First-principles data

formula  space group  case  theory  remark  result  experiment
RbEuGeS₄  #4  -  r2SCAN+rVV10  -  energy above hull (E_hull) 15 meV atom⁻¹; cohesive energy (E_coh) 4.13 eV per atom; total DOS at the Fermi energy 0.30 per eV per atom; γ_band 4.97 mJ/(mol K²); theoretical density 3.89 g/cm³  RbEuGeS4 (monoclinic): density = 3.943 g/cm³ (X-ray diffraction)
TiCrAl6  P4/mmm  -  PBEsol+DMFT  -  linear specific heat coefficient γ 106.00 mJ/(mol K²)  -
Ti3Ta3Sb2  R32  -  r2SCAN meta-GGA  -  energy above hull (E_hull) 83 meV atom⁻¹; cohesive energy (E_coh) 5.66 eV per atom; total DOS at the Fermi energy 1.12 per eV per atom; γ_band 21.12 mJ/(mol K²); theoretical density 10.78 g/cm³; SOC-corrected formation energy -0.287 eV per atom  -
Ca₃Cu₂Zn₂Sb₄  #164  -  r2SCAN meta-GGA  -  energy above hull (E_hull) 0.0 meV atom⁻¹; cohesive energy (E_coh) 3.16 eV per atom; total DOS at the Fermi energy 0.014 per eV per atom; γ_band 0.3 mJ/(mol K²); theoretical density 5.37 g/cm³; SOC-corrected formation energy -0.690 eV per atom  -
Gd₃YO₆  #148  -  r2SCAN meta-GGA  -  vibrational entropy at 50 K 16 J/(mol K); vibrational entropy at 100 K 59 J/(mol K); vibrational entropy at 200 K 151 J/(mol K); vibrational entropy at 298 K 227 J/(mol K); vibrational entropy at 600 K 384 J/(mol K); vibrational entropy at 1000 K 507 J/(mol K)  -
Zr₂PtPdGa₂  #187  -  PBEsol+DMFT  -  linear specific heat coefficient γ 8.214 mJ/(mol K²)  -
amorphous Hf64Si36 oxide  -  -  r2SCAN+rVV10  a learned potential made the glass  phonon entropy at 300 K 2.19 k_B per atom; zero-point energy 80.7 meV atom⁻¹  -
PdAgAu₄  #12  -  r2SCAN meta-GGA  -  energy above hull (E_hull) 25 meV atom⁻¹; cohesive energy (E_coh) 3.51 eV per atom; total DOS at the Fermi energy 0.26 per eV per atom; γ_band 3.66 mJ/(mol K²); theoretical density 16.18 g/cm³; SOC-corrected formation energy -0.068 eV per atom  -
V₃Ni₄P₄  #6  -  r2SCAN meta-GGA  -  energy above hull (E_hull) 5 meV atom⁻¹; cohesive energy (E_coh) 4.97 eV per atom; total DOS at the Fermi energy 0.33 per eV per atom; γ_band 8.7 mJ/(mol K²); theoretical density 6.25 g/cm³  -
NiPd₂Au  #166  -  r2SCAN meta-GGA  -  energy above hull (E_hull) 41 meV atom⁻¹; cohesive energy (E_coh) 4.09 eV per atom; total DOS at the Fermi energy 0.51 per eV per atom; γ_band 4.80 mJ/(mol K²); theoretical density 13.14 g/cm³; SOC-corrected formation energy -0.025 eV per atom  -
Sc₆Mg₂Fe  #38  -  r2SCAN meta-GGA  -  energy above hull (E_hull) 98 meV atom⁻¹; cohesive energy (E_coh) 3.53 eV per atom; total DOS at the Fermi energy 0.93 per eV per atom; γ_band 19.62 mJ/(mol K²); theoretical density 2.98 g/cm³  -
PaSi₂  #191  -  r2SCAN meta-GGA  -  energy above hull (E_hull) 0.0 meV atom⁻¹; cohesive energy (E_coh) 5.76 eV per atom; total DOS at the Fermi energy 0.93 per eV per atom; γ_band 6.60 mJ/(mol K²); theoretical density 8.62 g/cm³; SOC-corrected formation energy -0.547 eV per atom  -
PtAsTe  #198  -  r2SCAN meta-GGA  -  energy above hull (E_hull) 136 meV atom⁻¹; cohesive energy (E_coh) 3.98 eV per atom; total DOS at the Fermi energy 0.50 per eV per atom; γ_band 3.54 mJ/(mol K²); theoretical density 10.25 g/cm³; SOC-corrected formation energy -0.349 eV per atom  -
Sc₅PdGe₄  #123  -  PBEsol+DMFT  -  linear specific heat coefficient γ 17.56 mJ/(mol K²)  -
La₃CSb  #194  -  r2SCAN+rVV10  -  energy above hull (E_hull) 0.0 meV atom⁻¹; cohesive energy (E_coh) 5.42 eV per atom; total DOS at the Fermi energy 0.72 per eV per atom; γ_band 8.45 mJ/(mol K²); theoretical density 6.77 g/cm³; SOC-corrected formation energy -0.780 eV per atom  -
Co₅Ni₅Pt₂  #12  -  r2SCAN meta-GGA  -  energy above hull (E_hull) 40 meV atom⁻¹; cohesive energy (E_coh) 4.90 eV per atom; total DOS at the Fermi energy 0.64 per eV per atom; γ_band 18.1 mJ/(mol K²); theoretical density 11.72 g/cm³; SOC-corrected formation energy -0.040 eV per atom  -
Ca₂Pt₂Cu  #15  -  r2SCAN meta-GGA  -  energy above hull (E_hull) 27 meV atom⁻¹; cohesive energy (E_coh) 4.69 eV per atom; total DOS at the Fermi energy 0.32 per eV per atom; γ_band 3.80 mJ/(mol K²); theoretical density 8.71 g/cm³; SOC-corrected formation energy -0.770 eV per atom  -
Mg₃Pd₄Ga₂  #164  -  r2SCAN meta-GGA  -  energy above hull (E_hull) 35 meV atom⁻¹; cohesive energy (E_coh) 3.66 eV per atom; total DOS at the Fermi energy 0.36 per eV per atom; γ_band 7.56 mJ/(mol K²); theoretical density 7.64 g/cm³  -
Ca6AgAu3  P21/m  -  r2SCAN meta-GGA  -  energy above hull (E_hull) 74 meV atom⁻¹; cohesive energy (E_coh) 3.12 eV per atom; total DOS at the Fermi energy 0.66 per eV per atom; γ_band 15.5 mJ/(mol K²); theoretical density 5.34 g/cm³; SOC-corrected formation energy -0.567 eV per atom  -
Ca₂Pt₃Sn₅  #62  -  r2SCAN meta-GGA  -  energy above hull (E_hull) 0.0 meV atom⁻¹; cohesive energy (E_coh) 4.52 eV per atom; total DOS at the Fermi energy 0.26 per eV per atom; γ_band 6.2 mJ/(mol K²); theoretical density 9.49 g/cm³; SOC-corrected formation energy -0.754 eV per atom  -
CePo₂  #129  -  r2SCAN+rVV10  -  cohesive energy (E_coh) 4.31 eV per atom; total DOS at the Fermi energy 0.24 per eV per atom; γ_band 1.71 mJ/(mol K²); theoretical density 9.10 g/cm³; SOC-corrected formation energy -1.139 eV per atom  -
Au5Zn2  C2/c  -  r2SCAN meta-GGA  -  energy above hull (E_hull) 17 meV atom⁻¹; cohesive energy (E_coh) 3.01 eV per atom; total DOS at the Fermi energy 0.23 per eV per atom; γ_band 3.85 mJ/(mol K²); theoretical density 15.93 g/cm³; SOC-corrected formation energy -0.150 eV per atom  -
V5Ru6Zn  Cmmm  -  r2SCAN meta-GGA  -  energy above hull (E_hull) 14 meV atom⁻¹; cohesive energy (E_coh) 5.56 eV per atom; total DOS at the Fermi energy 0.70 per eV per atom; γ_band 19.9 mJ/(mol K²); theoretical density 9.63 g/cm³  -
BaCd₂  #74  -  r2SCAN meta-GGA  -  energy above hull (E_hull) 0.0 meV atom⁻¹; cohesive energy (E_coh) 1.77 eV per atom; total DOS at the Fermi energy 0.58 per eV per atom; γ_band 4.11 mJ/(mol K²); theoretical density 6.29 g/cm³  -
Y4CoAg  C2/c  (100) surface, 4.1 Å film  PBEsol+DMFT  -  linear specific heat coefficient γ 22.770 mJ/(mol K²)  -
manganese(II) carbonate (MnCO3)  #13  -  r2SCAN+U  -  constant-volume heat capacity (Cv, 50 K) 13.5 J/(mol K); constant-volume heat capacity (Cv, 100 K) 38.5 J/(mol K); constant-volume heat capacity (Cv, 200 K) 64.5 J/(mol K); constant-volume heat capacity (Cv, 298 K) 79.0 J/(mol K); constant-volume heat capacity (Cv, 600 K) 103.5 J/(mol K); constant-volume heat capacity (Cv, 1000 K) 115.0 J/(mol K)  MnCO3 (R-3c): heat capacity = 19.48 cal/(mol K) (298 K, natural)
amorphous Fe₀.₅₇Ni₀.₂₇Ta₀.₁₆  -  -  r2SCAN meta-GGA  a learned potential made the glass; some cells are partly ordered  phonon entropy at 300 K 3.81 k_B per atom; zero-point energy 34.1 meV atom⁻¹  -
dicobalt boride (Co2B)  #194  -  PBEsol+DMFT  -  linear specific heat coefficient γ 22.290 mJ/(mol K²)  Co2B (I4/mcm): Sommerfeld coefficient = 13.401 mJ/(mol K²)
L1₁-ordered PtCu  -  -  r2SCAN meta-GGA  -  energy above hull (E_hull) 0.0 meV atom⁻¹; cohesive energy (E_coh) 4.97 eV per atom; total DOS at the Fermi energy 0.38 per eV per atom; γ_band 1.78 mJ/(mol K²); theoretical density 15.77 g/cm³; SOC-corrected formation energy -0.176 eV per atom  PtCu (Fm-3m): Sommerfeld coefficient = 1.65 mJ/(mol K²) (disordered); PtCu (rhombohedral mineral, R-3m): density = 15.63 g/cm³ (calculated from X-ray cell)
MgTi₅Co₆  #71  -  r2SCAN meta-GGA  -  energy above hull (E_hull) 0.0 meV atom⁻¹; cohesive energy (E_coh) 4.80 eV per atom; total DOS at the Fermi energy 0.35 per eV per atom; γ_band 9.8 mJ/(mol K²); theoretical density 6.41 g/cm³  -
BaLa₂Ru  #160  -  PBEsol+DMFT  -  linear specific heat coefficient γ 6.184 mJ/(mol K²)  -
PdPt2Ag  P4/mmm  -  r2SCAN meta-GGA  -  energy above hull (E_hull) 49 meV atom⁻¹; cohesive energy (E_coh) 4.59 eV per atom; total DOS at the Fermi energy 0.94 per eV per atom; γ_band 8.84 mJ/(mol K²); theoretical density 16.14 g/cm³; SOC-corrected formation energy -0.001 eV per atom  -